Simulation summary

| crystal | theory | result |
|---|---|---|
| cubic LaNi$_2$(100)/orthorhombic Ni$_2$Si(100) | r²SCAN+rVV10 | W$_{sep}$ 3.38 J/m2; minimum interfacial distance 2.20 Å; junction contact potential -1.24 eV |
| cubic TiIr$_3$(111)/cubic PdCu$_3$(111) | r²SCAN+rVV10 | W$_{sep}$ 4.29 J/m2; minimum interfacial distance 2.59 Å; junction contact potential 0.40 eV |
| cubic La$_2$Zr$_2$O$_7$(110)/monoclinic Ba$_2$TiO$_4$(10-1) | r²SCAN+rVV10 | W$_{sep}$ 0.989 J/m2; minimum interfacial distance 2.05 Å; dipole potential step across the interface 0.761 eV |
| P4/nmm SnO(001) on Pnma Cd2GeAs4(001) | r²SCAN+rVV10 | W$_{sep}$ 0.409 J/m2; minimum interfacial distance 3.42 Å; dipole potential step across the interface -0.195 eV |